Simulation summary

- monoclinic CrLiP2O7 (P2_1), N_O (site 1 of 7), 1 of 28 replaced: PBEsol+DMFT largest paramagnetic-state d-shell local moment at long times 2.946 μB, largest unscreened (instantaneous) d-shell local moment 3.073 μB
- monoclinic Pd8BAs2 (C2/m): r²SCAN mean Pd Bader volume 15.3 Å³, mean B Bader volume 7.6 Å³, mean As Bader volume 14.3 Å³
- tetragonal ZnPd5Sc4 (P4/mmm): r²SCAN Vzz at the Zn nucleus 0.41 ×10²¹ V/m², electric field gradient asymmetry η at the zinc nucleus 0.00, unsigned quadrupole coupling constant (QCC) of Zn 1.20 MHz, highest nuclear quadrupole resonance frequency of zinc 0.360 MHz
- Gd3InO6 (R-3): r²SCAN elastic constant C11 238 GPa, elastic constant C12 99.0 GPa, elastic constant C13 118 GPa, elastic constant C33 184 GPa, elastic constant C44 53.4 GPa, elastic constant C14 -2.4 GPa
- tetragonal CrMo14W (P4/mmm): r²SCAN net magnetization 0.028 T, degree of spin polarisation at the Fermi energy 0.0 %
- orthorhombic Sn2RuSc8 (Immm): r²SCAN density of states at the Fermi energy including spin-orbit interaction 0.73 per eV per atom
- rhombohedral InBiS2 (R-3m): r²SCAN+rVV10 one-dimensional r.m.s. amplitude of vibration of bismuth atoms at 298 K 0.111 Å, one-dimensional r.m.s. amplitude of vibration of indium atoms at 298 K 0.145 Å, one-dimensional r.m.s. amplitude of vibration of sulfur atoms at 298 K 0.109 Å
- YSc2Zn9 (R-3m): r²SCAN (remark: metallic, and in good metals electrons carry most of the heat) K/μ 1.70, longitudinal sound velocity 5.05 km/s, S-wave velocity VS 2.90 km/s, mean sound speed 3.22 km/s, Debye temperature TD 376 K, minimum lattice thermal conductivity 0.93 W/m-K
- hexagonal Nb2BP (P6_3/mmc): r²SCAN resistivity–mean free path product along the worst axis 26.5 ×10⁻¹⁶ Ω m²
- orthorhombic Pt2Nb (Immm), uniaxial [010] strain of +2%: HISS computed E_gap 0.0 eV
- orthorhombic ordered Ba0.5Ca0.5Al2O4 (Imm2), electrons in the conduction band: r²SCAN+SOC Seebeck coefficient α for a doping density of 1e+18/cm³ at 900 K -526 μV K⁻¹, Seebeck coefficient α for a doping density of 1e+19/cm³ at 900 K -329 μV K⁻¹, Seebeck coefficient α for a doping density of 1e+20/cm³ at 900 K -149 μV K⁻¹
- orthorhombic GaZn5Sr6 (Cmmm): r²SCAN real part ε1 of the complex permittivity for 633 nm light -8.2, Im(ε) at 633 nm 12
- BN (P63/mmc), N vacancy, in the growth that favours it most: r²SCAN+rVV10 with HSE06 band edges (remark: The perfect crystal gains by a distortion that a defect or a carrier set off in another calculation, so it is probably unstable at 0 K, and these numbers are for the undistorted form; From another starting structure this defect rearranged the whole cell, so a lower form exists, its energies are upper limits, and its levels may be wrong) formation energy at the VBM for charge state +1 2.54 eV, formation energy at the VBM for charge state 0 5.35 eV, formation energy at the VBM for charge state -1 9.33 eV
- cubic WSc6N8 (Fm-3m): LDA volume per atom 11 Å3/atom
- Pt2Mo-type VNi2 (Immm), -0.8% biaxial strain in the (001) plane: r²SCAN lowest zone-centre optic mode frequency (negative when imaginary) 194.7 cm^-1
- 2H-NbSe2, isolated W impurity: r²SCAN+rVV10 (remark: it replaces Nb; with a chemical potential of -2.67 eV for the replaced atom) solution energy E_sol (elemental solute reference) -1.27 eV